DFT results

YHfCo2 (P4/mmm, No. 123) was studied in r2SCAN, where its real part ε_1 of the complex permittivity for 633 nm light equals 8.1 and its ε″(633 nm) equals 17.
Within r2SCAN, the HfO2/crystalline Hf3ZrN4 interface (remark: a learned potential made the glass; this method failed its lab check) is found to have an effective work function (EWF) of 3.308 eV.
VTaO5 (C2/c, No. 15) was studied in PBEsol (remark: without LO-TO splitting), where its top zone-centre optical mode equals 1009 cm-1.
The neutral Vac_F defect in monoclinic sodium hexafluorovanadate(III) (site 4e at 0.26 0.72 0.43, F-rich) was studied in r2SCAN+U, where its total moment difference (final − initial) equals 1 μ_B.
Ti5TaIr6 (Immm, No. 71) was studied in r2SCAN, where its perceptual lightness L* equals 80, its redness (a*) equals 0.00, its CIE b* equals 0.00 and its CIELAB chroma C* equals 1.
Within r2SCAN, a disordered solid solution of ZnxCu1−xWO4 (x = 0.75) (P2/c, No. 13) is found to have a mean abs. μ_spin in Cu spheres of 0.70 μ_B.
MgNiP2O7 (C2, No. 5) was studied in r2SCAN+U, where its mean-field ordering temperature equals 6.3 K and its Curie–Weiss temperature equals -6.3 K.
Within r2SCAN, Ca5Mg4 (C2/m, No. 12) is found to have a maximum ρλ over the transport axes of 19.4 ×10⁻¹⁶ Ω m².
Cu2(CH4N2S)(CN)2 (P21) was studied in r2SCAN, where its lattice vibrational free energy at 50 K equals 158 meV/atom, its lattice vibrational free energy at 100 K equals 156 meV/atom, its lattice vibrational free energy at 200 K equals 146 meV/atom, its lattice vibrational free energy at 298 K equals 130 meV/atom, its lattice vibrational free energy at 600 K equals 53 meV/atom and its lattice vibrational free energy at 1000 K equals -94 meV/atom.
Within r2SCAN, Li4OsH6 (R-3c, No. 167) is found to have an Os 5d orbital occupancy per atom of 7.6, a centroid of the occupied Os 5d PDOS (E_VBM = 0) of -1.07 eV, a H 1s orbital occupancy per atom of 1.3 and a centroid of the occupied H 1s PDOS (E_VBM = 0) of -3.36 eV.
Within r2SCAN, TaMo2Si6 (C222, No. 21) is found to have an orbital-resolved DOS at E_F for Ta 5d (eV⁻¹ per Ta atom) of 0.50, an orbital-resolved DOS at E_F for Mo 4d (eV⁻¹ per Mo atom) of 0.63 and an orbital-resolved DOS at E_F for Si 3p (eV⁻¹ per Si atom) of 0.048.
barium hexafluorophosphate (P1, No. 1) was studied in r2SCAN and r2SCAN+rVV10, where its high-frequency dielectric constant ε_∞ equals 1.95, its ionic dielectric constant ε_ion equals 2.63, its n equals 1.40, its birefringence equals 0.015, its normal-incidence reflectivity from ε_∞ equals 0.027 and its electronic polarisability equals 11.4 Å³ per formula unit.
KFePt3O8 (Cm) was studied in r2SCAN, where its absolute local spin moment on Fe including SOC equals 3.80 μ_B.
the RbBr (110) [Fm-3m]/Cu2SiSe3 (010) [Cc] interface was studied in r2SCAN+rVV10, where its work per unit area to separate the interface into two free surfaces equals 0.27 J/m², its shortest film–substrate distance equals 2.31 Å and its interfacial dipole shift equals -1.01 eV.
Within r2SCAN, Ir4Zn5 (I4/mmm, No. 139) is found to have a volume-specific absorption cross-section σ_abs/V of a small sphere in H₂O (400–700 nm) of 13 μm²/μm³ and a volume-specific absorption cross-section σ_abs/V of a small sphere in H₂O (700–1350 nm) of 5.8 μm²/μm³.
Within optB88-vdW, Mg2Cd2STe3 (Cm, No. 8) is found to have a direction-averaged hole mass m_h (harmonic mean) of 0.314 m_0.
Within r2SCAN, SrTcO3 (P63/mmc) is found to have a bulk elastic modulus of 132 GPa.
Within PBEsol, ZrAuIn (F-43m, No. 216) is found to have a volume of 22.1 Å³/atom.
Hole-type charge carriers in cubic Ca3AsN was studied in HSE06+SOC, where its 300 K Seebeck coefficient when doped to 1e+18 carriers per cubic centimeter equals 401 μV/K, its 300 K Seebeck coefficient when doped to 1e+19 carriers per cubic centimeter equals 212 μV/K, its 300 K Seebeck coefficient when doped to 1e+20 carriers per cubic centimeter equals 78 μV/K and its 300 K Seebeck coefficient when doped to 1e+21 carriers per cubic centimeter equals 28 μV/K.
Within r2SCAN, V3GaC2 (P63/mmc) is found to have an ε_2^inter(3 eV) of 22 and an ε_2^inter(5 eV) of 13.
Within HSE06+SOC, hole-type charge carriers in ZnBeSe2 (P-4m2, No. 115) is found to have a 300 K Seebeck coefficient when doped to 1e+18 carriers per cubic centimeter of 408 μV/K, a 300 K Seebeck coefficient when doped to 1e+19 carriers per cubic centimeter of 230 μV/K, a 300 K Seebeck coefficient when doped to 1e+20 carriers per cubic centimeter of 119 μV/K and a 300 K Seebeck coefficient when doped to 1e+21 carriers per cubic centimeter of 43 μV/K.
Cs2Rb3IO6 (C2/m, No. 12) was studied in r2SCAN, where its C46 equals -3.3 GPa.
ErOsB4 (Pbam) was studied in r2SCAN, where its ε_2^inter(0.5 eV) equals 34, its ε_2^inter(0.75 eV) equals 23, its ε_2^inter(1 eV) equals 18, its ε_2^inter(1.25 eV) equals 17, its ε_2^inter(1.5 eV) equals 14 and its ε_2^inter(2 eV) equals 11.
ErMgSn (I4/mmm, No. 139) was studied in r2SCAN, where its superconducting Tc at mu* = 0.10 in the absence of 4f moments equals 0.00 K and its superconducting Tc at mu* = 0.16 in the absence of 4f moments equals 0.00 K.
The (100) facet of Ba5B4O10F2 (C2/c, No. 15) (terminated by half a layer of Ba, with O beneath, from the bulk band edges) was studied in HSE06, where its surface IP equals 4.34 eV.
CaY2Te4 (Cmcm, No. 63) was studied in HSE06, where its theoretical minimum vertical gap between the valence and conduction bands equals 1.51 eV, its theoretical fundamental gap including spin–orbit effects equals 0.78 eV and its theoretical lowest direct energy gap with spin–orbit effects equals 1.34 eV.
MnPd2Cu (I4/mmm, No. 139) was studied in r2SCAN, where its volume equals 14.1 Å³/atom.
Within r2SCAN+U, Na4Ni5(PO4)2(P2O7)2 (P21/c, No. 14) is found to have a net magnetization of 0.05 Bohr magnetons per atom.
CaLa5Ir4 (C2/m, No. 12) was studied in r2SCAN, where its La–Ir nearest-neighbor distance equals 2.82 Å and its Ca–Ir nearest-neighbor distance equals 3.18 Å.
CoRuO4 (P21/c, No. 14) was studied in r2SCAN+U, where its average Bader volume per Co atom equals 7.7 Å3, its average Bader volume per Ru atom equals 9.7 Å3 and its average Bader volume per O atom equals 11.0 Å3.
Ti3O (P-31c, No. 163) was studied in r2SCAN, where its E_form equals -1.52 eV/atom.
Within r2SCAN, Al 2p core electrons in Ta4AlC3 (P63/mmc, No. 194) (reference: aluminium, in space group 225) is found to have an E_B referred to the Fermi level of 72.74 eV, a shift in binding energy of 0.04 eV, an initial-state BE shift of -0.18 eV and a final-state part of the XPS binding energy shift of 0.22 eV.